First-principles data

Crystal	Space group	Case	Theory	Remark	Result
As38Se28.4Ge22Te11.6 glass	-	-	a learned potential	-	ρ_mass 4.608 g/cm³; number density 33.980 atoms/nm³; average coordination number 2.850
non-crystalline Cu44Zr44Al8Co2Hf2	-	-	r2SCAN	a learned potential made the glass	dens. 7.25 g/cm³
CaLaAuSi3	P6/mmm	-	r2SCAN	-	mass per unit volume 5.82 g/cm³; formation energy ΔEcp relative to the most competing phases 23 meV atom⁻¹; E_coh per atom 4.69 eV/atom; density of states at the Fermi energy 0.38 per eV per atom
InGa3VSb5	R3m, no. 160	-	r2SCAN	-	mass per unit volume 5.380 g/cm³; average nearest-neighbor distance 2.681 angstrom; lattice parameter a 4.398 angstrom; unit-cell edge length c 54.37 angstrom; mean distance d_avg of the 4 nearest atoms from the V site 2.694 angstrom
Ru7C	P21, no. 4	-	r2SCAN	-	mass per unit volume 11.68 g/cm³; formation energy ΔEcp relative to the most competing phases 197 meV atom⁻¹; E_coh per atom 6.26 eV/atom; density of states at the Fermi energy 1.03 per eV per atom
BiCoO(PO4)	P21/c	-	r2SCAN+U	-	mass per unit volume 6.13 g/cm³; formation energy ΔEcp relative to the most competing phases -16 meV atom⁻¹
Al2O3-HfO2-ZrO2 glass (molar ratio 24.2:39.8:36)	-	-	r2SCAN+rVV10	a learned potential made the glass	mass density ρm 5.997 g/cm³; Young's modulus (Y) 134.817 GPa; mean coordination of the cations 5.656; mean nearest-neighbour bond distance 2.012 angstrom; formation energy -3.507 eV/atom
Ti2Mo2C3	C2/m, no. 12	-	r2SCAN	-	mass per unit volume 6.78 g/cm³; formation energy ΔEcp relative to the most competing phases 35 meV atom⁻¹; E_coh per atom 6.83 eV/atom; density of states at the Fermi energy 0.35 per eV per atom
Fe8Ge2Si9	P4/mmm, no. 123	-	r2SCAN	-	mass per unit volume 6.35 g/cm³; formation energy ΔEcp relative to the most competing phases 61 meV atom⁻¹; E_coh per atom 4.77 eV/atom; density of states at the Fermi energy 0.14 per eV per atom
Si0.52Al0.4Y0.08O1.58N0.12 glass	-	-	a learned potential	-	ρ_mass 2.767 g/cm³; number density 75.641 atoms/nm³; average cation CN 4.296
Cu2CdGeSeS3	Cm, no. 8	-	r2SCAN	-	mass per unit volume 4.93 g/cm³; formation energy ΔEcp relative to the most competing phases 13 meV atom⁻¹; E_coh per atom 3.50 eV/atom
Pt2CuGa	P4/mmm, no. 123	-	r2SCAN	-	mass per unit volume 15.57 g/cm³; average nearest-neighbor distance 2.661 angstrom; lattice parameter a 3.967 angstrom; unit-cell edge length c 3.548 angstrom; mean distance d_avg of the 12 nearest atoms from the Ga site 2.709 angstrom
Na8Cu5O10	Cm	-	r2SCAN	-	mass per unit volume 3.67 g/cm³; formation energy ΔEcp relative to the most competing phases -1 meV atom⁻¹; E_coh per atom 3.68 eV/atom
W26Ge	Im-3m, no. 229	treated as non-magnetic	r2SCAN	-	mass per unit volume 18.82 g/cm³; E_coh per atom 7.78 eV/atom; density of states at the Fermi energy 0.348 per eV per atom
NiPt8	I4/mmm	-	r2SCAN	-	mass per unit volume 20 g/cm³
HfO2-TiO2-ZrO2 glass (molar ratio 79:12:9)	-	-	r2SCAN+rVV10	a learned potential made the glass	mass density ρm 8.632 g/cm³; Young's modulus (Y) 152.156 GPa; mean coordination of the cations 6.372; mean nearest-neighbour bond distance 2.092 angstrom; formation energy -3.671 eV/atom
KPtIn3	I4mm, no. 107	-	r2SCAN+rVV10	-	mass per unit volume 7.23 g/cm³; formation energy ΔEcp relative to the most competing phases 85 meV atom⁻¹; E_coh per atom 3.35 eV/atom; density of states at the Fermi energy 0.50 per eV per atom
La6CoRuSn2	I4/mmm, no. 139	-	r2SCAN	-	mass per unit volume 6.67 g/cm³
SnPb3	R3m, no. 160	-	PBEsol	-	mass per unit volume 7.753 g/cm³; average nearest-neighbor distance 2.940 angstrom; lattice parameter a 4.814 angstrom; unit-cell edge length c 47.39 angstrom; average bond length from Pb to its 4 closest atoms 2.961 angstrom
AgBSe2	C2/m	-	r2SCAN	-	mass per unit volume 5.617 g/cm³; average nearest-neighbor distance 2.116 angstrom; lattice parameter a 10.81 angstrom; b lattice parameter 7.745 angstrom; unit-cell edge length c 4.024 angstrom; angle between the a and c axes of the conventional cell 103.8 degrees
La2Pt3Ge4Si	P-4m2, no. 115	-	r2SCAN	-	mass per unit volume 10.1 g/cm³
In2O3-HfO2-SiO2 glass (molar ratio 49.3:37.3:13.4)	-	-	r2SCAN+rVV10	a learned potential made the glass	mass density ρm 7.134 g/cm³; Young's modulus (Y) 108 GPa; mean coordination of the cations 5.65; mean nearest-neighbour bond distance 2.109 angstrom; formation energy -2.43 eV/atom
amorphous Co62P24B14	-	-	r2SCAN	a learned potential made the glass	dens. 7.37 g/cm³
AgCdInS3	Cm, no. 8	-	r2SCAN	-	mass per unit volume 4.79 g/cm³; formation energy ΔEcp relative to the most competing phases 16 meV atom⁻¹; E_coh per atom 3.17 eV/atom